Calculated properties

When YSc2N3 (P-3m1) is calculated with DFT-PBE, the cell volume is 75.50 Å³ and the number of atoms in the cell is 6.

We ran DFT (LDA) on orthorhombic scandium digermanide (ScGe2) (Cmcm) and found that its cell volume is 207.0 Å³ and its number of formula units Z is 4.